Calculated properties

langasite-type calcium tantalum gallium silicate | r2SCAN meta-GGA | unit-cell volume (Z = 1) 283.4 Å³
InHgS2 (P63/mmc, no. 194) | MACE-MPA-0 (machine-learned potential) | unit cell volume 184.5 Å³ | number of atoms in the cell 8 | volume per atom 23.06 Å³
Al3Fe2 (I4/mmm, no. 139) | r2SCAN meta-GGA | unit-cell volume (Z = 2) 120.7 Å³ | volume per atom 12.07 Å³
V3ErO9 (C2/c, no. 15) | r2SCAN meta-GGA | conventional cell volume (52 atoms) 933.9 Å³